LiGdOS [P4/nmm]
functional: r2SCAN
total magnetic moment per atom: 0.00 Bohr magnetons per atom

3R-MoSeS [R3m]
functional: r2SCAN + SOC
remark: The undoped crystal's own electrons and holes change the coefficient by 10 μV/K or more up to 10¹⁸ per cm³ at 900 K, and the second set's often at heavier doping and lower temperature too. Those values hang on the gap, and on giving electrons and holes the same relaxation time. r2SCAN usually makes a gap too narrow. HSE06 gives these bands a gap of 1.34 eV
Seebeck tensor component S<sub>aa</sub> at 600 K without doping: -85 μV K⁻¹
Seebeck tensor component S<sub>aa</sub> at 900 K without doping: -39 μV K⁻¹
Seebeck coefficient S<sub>c</sub> of the undoped material at 600 K: -193 μV K⁻¹
Seebeck coefficient S<sub>c</sub> of the undoped material at 900 K: -126 μV K⁻¹

K5AlW6O22 [C2]
functional: r2SCAN
average volume per atom: 15.4 Å^3/atom

K<sub>2</sub>CuFe(CN)<sub>6</sub> [C2/m]
functional: HSE06
theoretical band-gap energy: 3.18 eV